Calculated properties

crystal, space group, case, method, result
BaIn4, #139, element: Ba, "PBEsol, harmonic", ratio of the lowest phonon gap's upper edge to its lower (1 if there is no gap) by PBEsol 1.2; zero-point energy by PBEsol 16.4 meV per atom; vibrational entropy at 298 K by PBEsol 248.5 J/(mol K); mean frequency of Ba's vibrations by PBEsol 64 cm⁻¹; mean force constant of Ba by PBEsol 36 N/m; root-mean-square displacement of Ba along one axis at 0 K by PBEsol 0.0461 Å
Rb2Pt3Se4, Fmmm, element: Rb, "PBEsol, harmonic", ratio of the lowest phonon gap's upper edge to its lower (1 if there is no gap) by PBEsol 1.29; zero-point energy by PBEsol 22.6 meV per atom; vibrational entropy at 298 K by PBEsol 400.5 J/(mol K); mean frequency of Rb's vibrations by PBEsol 56 cm⁻¹; mean force constant of Rb by PBEsol 17 N/m